First-principles data

| crystal | space group | functional | remark | result |
|---|---|---|---|---|
| AcLaS3SeTl2 | Pm | DFT (r2SCAN) | - | conventional cell volume (8 atoms) 249.8 Å³ |
| GeNaO5Sb | C2/c | DFT (r2SCAN) | - | conventional cell volume 395.2 Å³; number of atoms in the cell 32 |
| ScTe6Y | Amm2 | DFT (PBEsol) | - | conventional cell volume 452.0 Å³; number of atoms in the cell 16; volume per atom 28.25 Å³ |
| SrMgAu2Si2 | P-3m1 | TM | - | conventional cell volume 118.4 Å³; number of atoms in the cell 6 |
| Cu2GaS4Y | I-4 | DFT-LDA | - | conventional cell volume 315.8 Å³; number of formula units Z 2 |
| ReSSe | P63mc | PBE+D3(BJ) | - | conventional cell volume 106.6 Å³; number of atoms in the cell 6 |
| In2MnSc3 | P4/mmm | hybrid DFT (HSE06) | doubtful | conventional cell volume (Z = 1) 130.8 Å³ |
| Cd4Te5Zn | R3m | DFT (r2SCAN) | - | conventional cell volume (hexagonal axes, 30 atoms) 1015 Å³ |